DFT results

Compound; Symmetry; System; Method; Remark; Result
orthorhombic H2I3; #43; -; r2SCAN+rVV10; -; "volume-normalized absorption cross section of a small nanosphere in water (400–700 nm) 1.6 μm²/μm³; volume-normalized absorption cross section of a small nanosphere in water (700–1350 nm) 20 μm²/μm³"
orthorhombic MgZn2O3; #44; (010) facet, ZnO termination above MgO, from the bulk band edges; DFT-r2SCAN; -; E_vac − E_VBM 6.4 eV
P3221 SiO2(10-10) on Pnma NdBO3(100); -; -; r2SCAN+rVV10; -; shortest interfacial contact distance 1.38 Å
trigonal TiMoSi2C4; #156; -; PET-OMat-S (machine-learned potential); -; lowest optical phonon frequency at Γ (imaginary shown as negative) 83.97 cm⁻¹
tetragonal BaCe2CuSe5; #140; -; DFT-HSE06; HSE06 closes the semilocal gap, though in our runs on magnetic salts it nearly always widened so narrow a gap, so its electrons may have settled in another state; maximum absolute site-projected moment within Ce spheres 0.94 Bohr magnetons
rhombohedral PdTe (palladium monotelluride); #160; -; DFT-r2SCAN; -; bulk modulus K 89 GPa
cubic CaO(100)/NaCl-type NaH(100) interface; -; -; r2SCAN+rVV10; -; "interface separation energy 1.03 J/m²; shortest interfacial contact distance 2.39 Å; interface dipole (ID) -0.279 eV"
cubic CdZn3Se4; #215; Cr_Zn; r2SCAN with HSE06 band edges; -; "number of singly occupied orbitals in the +1 charge state 3; number of singly occupied orbitals in the 0 charge state 4; number of singly occupied orbitals in the -1 charge state 5"
orthorhombic BaRhSb2; #63; -; r2SCAN+rVV10; -; "average QTAIM charge of Ba 1.26 e; average QTAIM charge of Rh -0.74 e; average QTAIM charge of Sb -0.26 e"
Cs4PtS; P4/mmm; -; DFT-r2SCAN; -; energy spacing of the two uppermost valence bands 0.00 eV
orthorhombic Rb2GeSb2; #72; -; r2SCAN+rVV10; -; "mean Rb Bader volume 32.6 Å^3; mean Ge Bader volume 22.7 Å^3; mean Sb Bader volume 54.7 Å^3"
GeAs2; Pbam; interstitial H; the study of a defect (r2SCAN+rVV10, against HSE06's band edges); -; E_form (mid-gap Fermi level, growth conditions favoring the defect) 1.62 eV
monoclinic Sr2LaCu9; #12; neutral V_Cu (site 1 of 3), 36-atom cell, from the pure elements; DFT-r2SCAN; -; defect formation energy 0.7 eV
orthorhombic ZnBeS2; #31; n-type carriers; r2SCAN + spin-orbit coupling; -; "(PF/τ)_max (300 K, abs(S) ≥ 100 μV/K) 3.9 ×10¹⁰ W/(m K² s); (PF/τ)_max (600 K, abs(S) ≥ 100 μV/K) 21 ×10¹⁰ W/(m K² s)"
tetragonal LaY2In3; #123; -; DFT-r2SCAN; -; "shear modulus 25.2 GPa; Young's modulus of elasticity 66.0 GPa; Poisson ratio 0.31; mass density 6.56 g cm⁻³; incompressibility K 58.0 GPa; Ranganathan–Ostoja-Starzewski anisotropy index 3.6"
tetragonal LaZnSbO; #129; mobile holes (h⁺); HSE06 + spin-orbit coupling; -; "max. power factor/τ (T = 300 K) 7.2 ×10¹⁰ W/(m K² s); max. power factor/τ (T = 600 K) 25 ×10¹⁰ W/(m K² s); max. power factor/τ (T = 900 K) 46 ×10¹⁰ W/(m K² s)"
BaMn2O(PO4)2; C2; -; r2SCAN+U and HSE06; -; elastic constant C46 11.0 GPa
monoclinic Zr4Mo2C3P3; #15; -; DFT-r2SCAN; -; E_form -0.9 eV atom⁻¹
Fm-3m HfC(100) on Fm-3m HfN(100); -; -; r2SCAN+rVV10; -; "interface separation energy 4.49 J/m²; shortest interfacial contact distance 2.22 Å; Φ(HfC) − Φ(HfN) 1.89 eV"
tetragonal Ba4AgHgGeAs; #123; -; r2SCAN+rVV10; -; "mass density 6.41 g cm⁻³; formation energy with respect to competing phases 54 meV per atom; cohesive energy 3.25 eV atom⁻¹; DOS(E_F) 0.05 per eV per atom"
orthorhombic Ba2GaZrTe5; #36; -; r2SCAN+rVV10; -; electronic density of states at the Fermi level N(E_F) 0.32 per eV per atom
Ga7N3As4; R3; neutral Ga vacancy (site 1 of 3), 42-atom cell, from the pure elements; MACE-MPA-0+D3(BJ) (machine-learned potential); -; defect formation energy 1.7 eV
tetragonal Ba3ZnON2; #123; (110) facet; r2SCAN+rVV10; -; E_vac − E_VBM 2.4 eV
orthorhombic PrZn2; #74; -; r2SCAN with the coupling to phonons; -; electronic specific heat coefficient γ calculated with r2SCAN 10.79 mJ/(mol K²)